First-principles data

r2SCAN meta-GGA gives Ni2 Pd1 Sc6 (space group Immm, no. 71) a L* (CIELAB colour) of 78, an a* value of 1, a yellowness (b*) of 4 and a chroma in the CIE L*a*b* colour space of 5. r2SCAN meta-GGA predicts that Sc4RhPd5 (space group C2/m) has a L* (CIELAB colour) of 75, an a* value of 1, a yellowness (b*) of 5 and a chroma in the CIE L*a*b* colour space of 5.